Simulation summary

Formula, Symmetry, Theory, Remark, Result
MgGeP2, R-3m, r2SCAN meta-GGA, -, "cell volume V (hexagonal axes, Z = 3) 212.1 Å³"
Rb2BaPtO4, I-4m2, AM05, -, unit cell volume 299.8 Å³; number of formula units Z 2
LaCoZn6, P4/mmm, r2SCAN meta-GGA, not the ground state, cell volume V (8 atoms) 142.5 Å³; volume per atom 17.82 Å³
Cs2PuCl6, Fm-3m, r2SCAN+U, -, unit cell volume (36 atoms) 1220 Å³
Pt3PbB, P4mm, r2SCAN meta-GGA, -, unit-cell volume (5 atoms) 81.60 Å³
SrAs3, C2/m, r2SCANh, -, unit cell volume 414.0 Å³; number of formula units Z 4; volume per atom 25.88 Å³
Sn3PtS7Te, R3m, MS-PBEl, -, "cell volume V (hexagonal axes, Z = 3) 896.9 Å³; volume per atom 24.91 Å³"
CS2, P42/mnm, r2SCAN+D3(BJ), -, volume of the conventional unit cell 161.4 Å³; number of atoms in the cell 6; volume per atom 26.90 Å³
UV2O6, P-1, r2SCAN+U, -, unit cell volume 103.7 Å³; number of atoms in the cell 9
FeCr2Se4, C2/m, r2SCAN meta-GGA, -, volume of the unit cell 276.7 Å³; number of formula units Z 2
Tl4As3Bi, P-43m, DFT-LDA, -, volume of the unit cell (8 atoms) 250.7 Å³
BaCu2Se2, Pnma, r2SCAN+rVV10, -, unit-cell volume (Z = 4) 425.6 Å³
Mo2CSi, Pmm2, PET-MAD-S 1.6 (machine-learned potential), -, unit cell volume (Z = 1) 51.36 Å³
1T-NbS2, P-3m1, GFN1-xTB (tight binding), -, unit cell volume (Z = 1) 45.90 Å³
BaCaPt2N2, P-4m2, r2SCAN meta-GGA, -, cell volume V 112.9 Å³; number of atoms in the cell 6
SrCaBr3Cl, R3m, DFT (PBE), -, unit cell volume (hexagonal axes) 564.0 Å³; number of formula units Z 3
Mg2Si, Pnma, r2SCAN meta-GGA, -, cell volume V (12 atoms) 234.6 Å³
Zn4SSe2Te, Amm2, Stillinger-Weber (force field), -, unit cell volume 377.5 Å³; number of formula units Z 2
Al6P5As, P3m1, PET-MAD-S 1.6 (machine-learned potential), -, unit cell volume 250.9 Å³; number of atoms in the cell 12; volume per atom 20.91 Å³
AuCu3-type LaSn3, -, PET-OMat-S (machine-learned potential), -, volume of the conventional unit cell 111.8 Å³; number of atoms in the cell 4
ScCuS2, R3m, DFT (PBEsol), -, unit-cell volume (hexagonal axes) 215.2 Å³; number of formula units Z 3; volume per atom 17.93 Å³
Eu2OCl3, C2/m, r2SCAN meta-GGA, -, cell volume V 591.1 Å³; number of formula units Z 4
IrCuIn2, P4/mmm, optB88-vdW, -, volume of the unit cell 69.54 Å³; number of formula units Z 1
Ba2MgO3, C2/c, r2SCAN+D3(BJ), -, unit cell volume 837.7 Å³; number of formula units Z 8; volume per atom 17.45 Å³
Am2O2I, C2/m, r2SCAN meta-GGA, -, unit cell volume (20 atoms) 451.0 Å³
MnPtO3, Imm2, r2SCAN meta-GGA, -, volume of the unit cell 436.8 Å³; number of formula units Z 8
Ca3AsF3, P2_1/m, DFT-LDA, -, cell volume (Z = 2) 283.8 Å³
AlSCl, P3m1, HSE06+D3, -, cell volume V 71.83 Å³; number of formula units Z 1
C40 NbSi2, P6422, PET-OMat-S (machine-learned potential), -, unit cell volume 133.3 Å³; number of formula units Z 3
Mn6Ni16Ge7, Fm-3m, DFT (PBE), -, cell volume (Z = 4) 1452 Å³; volume per atom 12.52 Å³
Ga2In2As3Sb, Fmm2, HSE06 hybrid DFT, -, cell volume V 867.5 Å³; number of atoms in the cell 32; volume per atom 27.11 Å³
CSi2, C2/m, DFT (PBEsol), -, volume of the conventional unit cell (Z = 8) 277.8 Å³